* wurtzite-stannite copper cadmium germanium sulfide [#31], T = 300 K: r²SCAN frequency at 50% cumulative lattice thermal conductivity 34 cm⁻¹, frequency at 90% cumulative lattice thermal conductivity 55 cm⁻¹
* ZrGeSe3S [#36], T = 600 K: r2SCAN+rVV10 frequency at 50% cumulative lattice thermal conductivity 50 cm⁻¹, frequency at 90% cumulative lattice thermal conductivity 107 cm⁻¹
* In2IrO6 [#58], T = 300 K: r²SCAN frequency at 50% cumulative lattice thermal conductivity 50 cm⁻¹, frequency at 90% cumulative lattice thermal conductivity 134 cm⁻¹
* MnP2O7 [#4], T = 600 K: r2SCAN+U frequency at 50% cumulative lattice thermal conductivity 79 cm⁻¹, frequency at 90% cumulative lattice thermal conductivity 314 cm⁻¹
* Cs2NaBi [#194], T = 300 K: r2SCAN+rVV10 frequency at 50% cumulative lattice thermal conductivity 26 cm⁻¹, frequency at 90% cumulative lattice thermal conductivity 54 cm⁻¹
* PbIn2S4 [#62], T = 300 K: r²SCAN frequency at 50% cumulative lattice thermal conductivity 41 cm⁻¹, frequency at 90% cumulative lattice thermal conductivity 146 cm⁻¹
* MgNiMn3O8 [R-3m], at 300 K: r2SCAN+U frequency at 50% cumulative lattice thermal conductivity 89 cm⁻¹, frequency at 90% cumulative lattice thermal conductivity 240 cm⁻¹
* Ba2LuSbO6 [#225], T = 300 K: r²SCAN frequency at 50% cumulative lattice thermal conductivity 82 cm⁻¹, frequency at 90% cumulative lattice thermal conductivity 181 cm⁻¹
* Ba2MnScTe5 [#36], T = 300 K: r2SCAN+rVV10 frequency at 50% cumulative lattice thermal conductivity 28 cm⁻¹, frequency at 90% cumulative lattice thermal conductivity 79 cm⁻¹
* Ba5Ir2O9 [P321], at 600 K: r²SCAN frequency at 50% cumulative lattice thermal conductivity 37 cm⁻¹, frequency at 90% cumulative lattice thermal conductivity 159 cm⁻¹
* Ag4SnP10 [#160], T = 300 K: r²SCAN frequency at 50% cumulative lattice thermal conductivity 35 cm⁻¹, frequency at 90% cumulative lattice thermal conductivity 133 cm⁻¹
* K2MnNb6Cl18 [#148], T = 300 K: r2SCAN+U frequency at 50% cumulative lattice thermal conductivity 29 cm⁻¹, frequency at 90% cumulative lattice thermal conductivity 130 cm⁻¹
* La2TiO5 [#62], T = 300 K: r²SCAN frequency at 50% cumulative lattice thermal conductivity 54 cm⁻¹, frequency at 90% cumulative lattice thermal conductivity 241 cm⁻¹